DFT results

Within GAM, Ba<sub>2</sub>Cu<sub>2</sub>Cd<sub>2</sub>O<sub>5</sub> (space group C2/m) is found to have a volume of 16.8 Å³/atom. defect stannite ZnGa2Se4 (space group I-42m) was studied in r2SCAN shifted to the HSE06 gap, where its refractive index at long wavelengths equals 2.58, its electronic permittivity equals 6.67, its refractive index at 589 nm equals 2.85, its birefringence at long wavelengths equals 0.021, its birefringence at 589 nm equals 0.038 and its onset of direct absorption at 1 per μm equals 2.16 eV. SiGe<sub>3</sub>O<sub>8</sub> (space group P-4) was studied in HSE06, where its calculated band gap equals 6.17 eV. Li2Pd3B (space group P4332) was studied in r²SCAN, where its unscreened plasma energy of free electrons equals 2.82 eV, its plasmonic quality −ε1/ε2 at 633 nm equals 0.12, its sunlight absorbed by an opaque piece equals 39 %, its daylight through a 10 nm film equals 27 % and its mean interband ε2 from 800 to 2500 nm equals 42. C<sub>10</sub>H<sub>6</sub>N<sub>4</sub>O<sub>5</sub>Zn (space group P-1) was studied in r2SCAN+rVV10, where its energy above hull equals 207 meV/atom, its cohesive energy equals 5.27 eV/atom and its density equals 2.28 g/cm³. Within r2SCAN+rVV10, Ba<sub>3</sub>UVS<sub>6</sub> (space group R-3c) (at T = 300 K) is found to have a frequency below which heat is carried (50%) of 35 cm-1 and a frequency below which heat is carried (90%) of 96 cm-1. C7H7N13O7 (space group P-1) was studied in r2SCAN+rVV10, where its electrons per atom (filled shells, C 2p) equals 2.2, its band centre from the valence band top (filled shells, C 2p) equals -5.78 eV, its electrons per atom (filled shells, H 1s) equals 0.4, its band centre from the valence band top (filled shells, H 1s) equals -8.16 eV, its electrons per atom (filled shells, O 2p) equals 4.5 and its band centre from the valence band top (filled shells, O 2p) equals -3.37 eV. Al<sub>7</sub>BN<sub>8</sub> (space group Cm) was studied in r2SCAN, static, by perturbation theory, where its static d for like polarisations in the best direction equals 3.30 pm/V and its powder's static d equals 1.39 pm/V. NaAg<sub>2</sub>YCl<sub>6</sub> (space group R3) was studied in r²SCAN, where its r2SCAN gap without the coupling equals 3.39 eV. the F-43m GaP(100)/I4/mmm Sr<sub>2</sub>ZnN<sub>2</sub>(001) interface was studied in r2SCAN+rVV10 with HSE06 band edges, where its valence offset (film less substrate) equals -0.03 eV and its conduction offset (film less substrate) equals 0.57 eV. Within r2SCAN+rVV10, NiRhTe<sub>4</sub> (space group P2/m) is found to have a bulk modulus of 56 GPa. Within r²SCAN, KEu(SO4)2 (space group P-3m1) is found to have a hole mass (in the ab plane) of 6.7 m_e and a hole mass (along c) of 11 m_e. Li<sub>2</sub>ZrS<sub>3</sub> (space group C2/m) was studied in r2SCAN shifted to the HSE06 gap, where its calculated onset above band gap equals 0.65 eV, its onset of direct absorption at 10 per μm equals 3.12 eV, its direct absorption at 589 nm equals 0.00 per μm and its efficiency of an ideal solar cell 0.5 μm thick by direct absorption equals 4.7 %. SrAgPtSi<sub>2</sub> (space group I-4m2) was studied in SevenNet-l3i5 (machine-learned potential), where its volume equals 19.2 Å³/atom. Ni12SiAs3 (space group P4/mmm) was studied in r²SCAN, where its resistivity times mean free path along worst axis equals 24.7 ×10⁻¹⁶ Ω m² and its spin polarisation of current equals 21 %. GdCo<sub>3</sub>B<sub>2</sub> (space group P6/mmm) was studied in r²SCAN, where its shear modulus equals 134 GPa, its Young's modulus equals 330 GPa, its Poisson ratio equals 0.23, its density equals 9.06 g/cm³, its hydrostatic bulk modulus equals 203 GPa and its universal anisotropy index equals 0.08.